Calculated properties

[MACE-MPA-0 (machine-learned potential)] rhombohedral In2PSb (R3m, no. 160): conventional cell volume (hexagonal axes) = 374.4 Å³, number of formula units Z = 3
[DFT (PBEsol)] monoclinic Sr2LuSbO6 (C2/m, no. 12): conventional cell volume (20 atoms) = 272.8 Å³
[DFT (PBE)] cubic NiW3 (Fm-3m, no. 225): conventional cell volume = 240.1 Å³, number of atoms in the cell = 16, volume per atom = 15.00 Å³
[DFT (PBEsol)] tetragonal CuMoO4 (P4/nbm, no. 125): conventional cell volume (12 atoms) = 123.6 Å³, volume per atom = 10.30 Å³
[DFT (PBEsol)] orthorhombic VIrO4 (Cmmm, no. 65): conventional cell volume = 121.4 Å³, number of formula units Z = 2, volume per atom = 10.12 Å³
[r2SCAN meta-GGA] MnCoGa (I4mm): conventional cell volume = 76.80 Å³, number of atoms in the cell = 6
[SevenNet-0+D3(BJ) (machine-learned potential)] tetragonal CaSc2ZrO6 (P4/mmm, no. 123): conventional cell volume (10 atoms) = 125.0 Å³
[HSE06 hybrid DFT] hexagonal SrRuO3 (P63mc, no. 186): conventional cell volume (10 atoms) = 136.4 Å³
[r2SCAN+SOC] In5Al (Cmmm): conventional cell volume (Z = 2) = 297.0 Å³, volume per atom = 24.75 Å³
[DFT (PBEsol)] cubic Au6BSn2 (Fm-3m, no. 225): conventional cell volume (36 atoms) = 643.5 Å³, volume per atom = 17.88 Å³
[r2SCAN meta-GGA] AgCuSe (Cmcm): conventional cell volume = 240.5 Å³, number of atoms in the cell = 12, volume per atom = 20.04 Å³
[r2SCAN meta-GGA] orthorhombic Cu2ZnGeSe4 (Fmm2, no. 42): conventional cell volume (Z = 4) = 697.2 Å³
[r2SCAN meta-GGA] rhombohedral Mg15Ti16RuO48 (R3, no. 146): conventional cell volume (hexagonal axes, Z = 3) = 2453 Å³
[DFT-LDA] tetragonal CuScO2 (P4/mmm, no. 123): conventional cell volume (Z = 1) = 39.76 Å³
[r2SCAN meta-GGA] tetragonal RbK3Po2 (P-4m2, no. 115): conventional cell volume = 303.1 Å³, number of atoms in the cell = 6
[TPSS] anatase-type SnO2 (I41/amd): conventional cell volume = 167.9 Å³, number of formula units Z = 4